DFT results

[r²SCAN] Pd6Sn2Ge in P-62m: N_4d(EF) of Pd in states/(eV·Pd atom) = 0.12, N_5s(EF) of Sn in states/(eV·Sn atom) = 0.061, N_5p(EF) of Sn in states/(eV·Sn atom) = 0.26, N_4s(EF) of Ge in states/(eV·Ge atom) = 0.039, N_4p(EF) of Ge in states/(eV·Ge atom) = 0.22
[r²SCAN] ScMnGa2 in Cmcm: N_3d(EF) of Sc in states/(eV·Sc atom) = 0.69, N_3d(EF) of Mn in states/(eV·Mn atom) = 0.72, N_4s(EF) of Ga in states/(eV·Ga atom) = 0.019, N_4p(EF) of Ga in states/(eV·Ga atom) = 0.22
[r²SCAN] Zn4In2Ga5 in C2/m: N_3d(EF) of Zn in states/(eV·Zn atom) = 0.013, N_5s(EF) of In in states/(eV·In atom) = 0.075, N_5p(EF) of In in states/(eV·In atom) = 0.34, N_4s(EF) of Ga in states/(eV·Ga atom) = 0.090, N_4p(EF) of Ga in states/(eV·Ga atom) = 0.39
[r²SCAN] Ta2V3W6 in C2/m: N_5d(EF) of Ta in states/(eV·Ta atom) = 0.57, N_3d(EF) of V in states/(eV·V atom) = 0.86, N_5d(EF) of W in states/(eV·W atom) = 0.35
[r²SCAN] YNi2Ge3 in I4/mmm: N_4d(EF) of Y in states/(eV·Y atom) = 0.60, N_3d(EF) of Ni in states/(eV·Ni atom) = 0.58, N_4s(EF) of Ge in states/(eV·Ge atom) = 0.039, N_4p(EF) of Ge in states/(eV·Ge atom) = 0.28
[r²SCAN] CaAgSn3 in Cm: N_3d(EF) of Ca in states/(eV·Ca atom) = 0.19, N_4d(EF) of Ag in states/(eV·Ag atom) = 0.041, N_5s(EF) of Sn in states/(eV·Sn atom) = 0.042, N_5p(EF) of Sn in states/(eV·Sn atom) = 0.29
[r²SCAN] La5Rh2Sn in I4/mcm: N_5d(EF) of La in states/(eV·La atom) = 0.87, N_4f(EF) of La in states/(eV·La atom) = 0.082, N_4d(EF) of Rh in states/(eV·Rh atom) = 0.25, N_5s(EF) of Sn in states/(eV·Sn atom) = 0.024, N_5p(EF) of Sn in states/(eV·Sn atom) = 0.31
[r²SCAN] Sr8In2P in C2/m: N_4d(EF) of Sr in states/(eV·Sr atom) = 0.45, N_5s(EF) of In in states/(eV·In atom) = 0.018, N_5p(EF) of In in states/(eV·In atom) = 1.01, N_3p(EF) of P in states/(eV·P atom) = 0.065
[r2SCAN+rVV10] Sr4Pt3Bi8 in P-4m2: N_4d(EF) of Sr in states/(eV·Sr atom) = 0.39, N_5d(EF) of Pt in states/(eV·Pt atom) = 0.39, N_6s(EF) of Bi in states/(eV·Bi atom) = 0.022, N_6p(EF) of Bi in states/(eV·Bi atom) = 0.60
[r²SCAN] ScNiSn in Pnma: N_3d(EF) of Sc in states/(eV·Sc atom) = 0.57, N_3d(EF) of Ni in states/(eV·Ni atom) = 0.38, N_5s(EF) of Sn in states/(eV·Sn atom) = 0.013, N_5p(EF) of Sn in states/(eV·Sn atom) = 0.29
[r²SCAN] Ta2VSi6 in C222: N_5d(EF) of Ta in states/(eV·Ta atom) = 0.68, N_3d(EF) of V in states/(eV·V atom) = 1.21, N_3p(EF) of Si in states/(eV·Si atom) = 0.11
[r²SCAN] MgAg3ZnAl in Cmcm: N_4d(EF) of Ag in states/(eV·Ag atom) = 0.037, N_3d(EF) of Zn in states/(eV·Zn atom) = 0.007, N_3p(EF) of Al in states/(eV·Al atom) = 0.53